Calculated properties

| compound | symmetry | method | remark | total magnetic moment per formula unit [μB] |
|---|---|---|---|---|
| Ga4Ti3Zr2 | P21/c | r2SCAN | - | 0.00 |
| TiWNi2 | P4/mmm | PBEsol | - | 0.19 |
| Hf4NiPt | P4/nbm | PBE | - | 0.00 |
| Hg2Ni3O8 | C2/m | r2SCAN+U+rVV10 | - | 0.00 |
| Cs2GdLaO4 | P-3m1 | r2SCAN | - | 0.00 |
| CoFe6Mn3Ni6 | I4mm | HSE03 | another spin order may be lower | 35.88 |
| N12Ni11PoZr36 | Pm | r2SCAN | - | 0.00 |
| Ag4O5Ru | P4/mbm | r2SCAN | - | 0.00 |